Simulation summary

Within PBEsol, Ru2Co4PtGeSi4 in I4mm is found to have a unit cell volume (24 atoms) of 281.9 Å³.
TaW2ZrSeS7 in #6 was studied in r2SCAN+D3(BJ), where its unit cell volume equals 236.3 Å³ and its number of atoms in the cell equals 12.
TaSbSe5 in #107 was studied in MACE-MPA-0 (machine-learned potential), where its unit cell volume equals 663.2 Å³ and its number of atoms in the cell equals 14.
Ba2SrW2O9 in #166 was studied in PBEsol, where its unit cell volume (hexagonal axes) equals 568.8 Å³ and its number of atoms in the cell equals 42.
Within PBEsol, SnO2 in #227 is found to have a unit cell volume of 716.9 Å³ and a number of atoms in the cell of 48.
MoZn3 in #65 was studied in r2SCAN, where its unit cell volume (8 atoms) equals 115.4 Å³.
PtRh2Zn in #65 was studied in HSE06, where its unit cell volume equals 111.6 Å³, its number of formula units Z equals 2 and its volume per atom equals 13.95 Å³.
Within OFR2, CrNi4 in #87 is found to have a unit cell volume of 103.9 Å³ and a number of formula units Z of 2.
Within LDA, Ta2C in #166 is found to have a unit cell volume (hexagonal axes) of 120.8 Å³ and a number of formula units Z of 3.
Within PBEsol, FeCoB in #46 is found to have a unit cell volume (12 atoms) of 102.6 Å³.
CaPt2GaSn in #129 was studied in SOGGA, where its unit cell volume (10 atoms) equals 197.7 Å³.
Within PBEsol, Fe2CoSn in #216 is found to have a unit cell volume of 204.3 Å³ and a number of atoms in the cell of 16.
Within r2SCAN, Sr3Ag2In3 in #63 is found to have a unit cell volume of 946.6 Å³ and a number of formula units Z of 4.
Within r2SCAN+U, Sc3VO6 in #73 is found to have a unit cell volume of 921.6 Å³, a number of atoms in the cell of 80 and a volume per atom of 11.52 Å³.
Within r2SCAN+SOC, BaMg2AgAu in #107 is found to have a unit cell volume of 257.4 Å³ and a number of atoms in the cell of 10.
Nb5Mn4Ru in #123 was studied in MACE-MPA-0 (machine-learned potential), where its unit cell volume (10 atoms) equals 147.7 Å³.